Calculated properties

At the EAM (force field) level, palladium shows a unit-cell volume of 58.86 Å³, a number of atoms in the cell of 4 and a volume per atom of 14.72 Å³.

At the r2SCAN+rVV10 level, Ge2SiAs3 (C2/m) shows a unit-cell volume of 561.8 Å³ and a number of atoms in the cell of 24.

According to PET-OMat-S (machine-learned potential), Ca6TiS8 (Fm-3m) has a unit-cell volume (60 atoms) of 1439 Å³ and a volume per atom of 23.98 Å³.

According to r²SCAN, Hf3ZrSe8 (P2/m) has a unit-cell volume (12 atoms) of 303.3 Å³.

At the LDA level, BaPdAs (P-6m2) shows a unit-cell volume of 74.21 Å³ and a number of atoms in the cell of 3.

According to HSE06, AlGaSbBi (I212121) has a unit-cell volume (Z = 4) of 488.7 Å³.

At the SevenNet-0 (machine-learned potential) level, pyrochlore Y2Mn2O7 shows a unit-cell volume of 1016 Å³ and a number of formula units Z of 8.

According to PET-OMat-S+D3(BJ) (machine-learned potential), AgLiIn2Te4 (Fmm2) has a unit-cell volume of 1040 Å³ and a number of formula units Z of 4.